r²SCAN predicts that the hafnium tantalum nitride HfTaN$_{3}$ [R3c] has a unit cell volume (hexagonal axes) of 360.6 Å³ and a number of formula units Z of 6.

r²SCAN gives thortveitite-type In$_{2}$Ge$_{2}$O$_{7}$ [C2/m] a unit cell volume of 285.6 Å³ and a number of atoms in the cell of 22.